Rb2SnCl6 (space group Fm-3m) was studied in r²SCAN+rVV10 shifted to the HSE06 gap, where its lowest photon energy with direct absorption coefficient α_dir ≥ 10 μm⁻¹ equals 5.04 eV, its absorption coefficient at 589 nm from direct transitions equals 0.00 per μm and its ideal solar cell efficiency for a 0.5 μm thick absorber with direct absorption only equals 0.0 %.